| Formula | Symmetry | Method | Result |
|---|---|---|---|
| Sc5Se8 | C2/m, #12 | r2SCAN meta-GGA | intraband plasma energy at the r2SCAN level 1.99 eV; ρ(300 K) for 8 nm × 8 nm wire from r2SCAN 99.2 μΩ·cm; phonon contribution to the resistivity at 77 K (Ziman formula, r2SCAN meta-GGA) 11.18 μΩ·cm; Drude relaxation time at 300 K (r2SCAN) 17.2 fs; phonon-limited (1/ρ)(dρ/dT) at T = 300 K from r2SCAN 0.365 % per K; ratio of the largest to the smallest principal resistivity 1.79 |
| TbAlB4 | P6/mmm, #191 | r2SCAN meta-GGA | intraband plasma energy at the r2SCAN level 5.37 eV; ρ(300 K) for 8 nm × 8 nm wire from r2SCAN 24.5 μΩ·cm; phonon contribution to the resistivity at 77 K (Ziman formula, r2SCAN meta-GGA) 1.98 μΩ·cm; Drude relaxation time at 300 K (r2SCAN) 9.8 fs; relative temperature coefficient of the electron-phonon resistivity, d(ln ρ)/dT, at 300 K 0.446 % per K; ρ_max/ρ_min over crystal directions in r2SCAN 1.56 |
| V2ZnC | P63/mmc, #194 | r2SCAN meta-GGA | intraband plasma energy at the r2SCAN level 2.23 eV; ρ(300 K) for 8 nm × 8 nm wire from r2SCAN 84.6 μΩ·cm; phonon contribution to the resistivity at 77 K (Ziman formula, r2SCAN meta-GGA) 6.60 μΩ·cm; Drude relaxation time at 300 K (r2SCAN) 17.3 fs; phonon-limited (1/ρ)(dρ/dT) at T = 300 K from r2SCAN 0.405 % per K; ρ_max/ρ_min over crystal directions in r2SCAN 1.05 |
| Y2SiTe | R-3m, #166 | the bands' velocities (r2SCAN, with PBEsol's spin-orbit correction) | intraband plasma energy at the r2SCAN level 1.77 eV |